DFT results

crystal & symmetry & functional & computed band gap, with any spin-orbit shift, less the depth of the self-trapped hole's level [eV] \\
\hline
CdMg8Na7OF23 & P1 & derived from HSE06, and from the study of self-trapping (r2SCAN+rVV10, with the carrier's self-interaction removed), with any spin-orbit correction & 1.82 \\